Computed values

* trigonal Mg-Zr-Rh compound Mg2ZrRh3 in P-3m1: r²SCAN bulk modulus 150 GPa
* CuMn2(PO4)3 in P-1: r²SCAN+U electron effective mass 14.00 m_e
* orthorhombic barium aluminum telluride (BaAl2Te4) in Cccm: r²SCAN + SOC undoped Seebeck coefficient (900 K) -485 μV/K
* MgZrO3 in R3c: r²SCAN formation energy -3.39 eV/atom
* tetragonal Ni-Pd-Zn-Ga compound NiPdZnGa in P4mm: r²SCAN electrons per atom (filled shells, Ni 3d) 9.0, band centre from the Fermi level (filled shells, Ni 3d) -1.99 eV, electrons per atom (filled shells, Pd 4d) 9.4, band centre from the Fermi level (filled shells, Pd 4d) -3.61 eV, electrons per atom (filled shells, Zn 3d) 10, band centre from the Fermi level (filled shells, Zn 3d) -7.54 eV
* Sn0.881S0.119O2 in P42/mnm, random alloy: HSE06 calculated band gap 2.28 eV
* orthorhombic Ca3GeBr2 in Immm: r²SCAN+rVV10 volume 28.5 Å³/atom
* monoclinic C5H5ClCuN3O2 in P2_1/c: r²SCAN+rVV10 electrons per atom (filled shells, Cu 3d) 9.8, band centre from the valence band top (filled shells, Cu 3d) -1.05 eV, electrons per atom (filled shells, C 2p) 2.4, band centre from the valence band top (filled shells, C 2p) -6.58 eV, electrons per atom (filled shells, O 2p) 4.3, band centre from the valence band top (filled shells, O 2p) -5.12 eV
* triclinic gadolinium ruthenium oxide (GdRuO4) in P-1: r²SCAN rms displacement at 298 K (O, a) 0.079 Å, rms displacement at 298 K (O, b) 0.078 Å, rms displacement at 298 K (O, c) 0.086 Å
* monoclinic Cs2ThBr2Cl4 in C2/m: r²SCAN+rVV10 formation energy -2.40 eV/atom
* monoclinic sodium silver calcium chloride (Na2Ag2CaCl6) in C2/m: r²SCAN+rVV10 electron mass (at 18° from the normal to the ab plane) 0.40 m_e, electron mass (along b) 0.41 m_e, electron mass (at 18° from a) 0.43 m_e
* trigonal barium manganese osmium oxide (BaMnOsO6) in P312: PBEsol (remark: doubtful) formation energy -1.79 eV/atom
* amorphous Al44Si40Ta16 oxynitride with 16% N: a learned potential density 3.674 g/cm³, number density 76.179 atoms/nm³, mean coordination of the cations 4.327
* CdSc2O4 in Pnma: r²SCAN electronic permittivity by r2SCAN 4.48
* olivine NaYGeO4, at 300 K: r²SCAN cubic forces at classical thermal displacements percent of harmonic 16, four phonon percent of heat carrying phonons scattering 5, tunnelling percent of conductivity 7
* monoclinic strontium calcium lanthanum telluride (SrCa2LaTe4) in P2/m: r²SCAN+rVV10 elastic constant (C46) 14.6 GPa